Calculations on Y2Zn3 [Cmcm] with DFT (r2SCAN) yield a unit cell volume of 428.6 Å³ and a number of atoms in the cell of 20.

Calculations on MgNiSnO4 [P4122] with DFT (r2SCAN) yield a conventional cell volume (28 atoms) of 319.8 Å³ and a volume per atom of 11.42 Å³.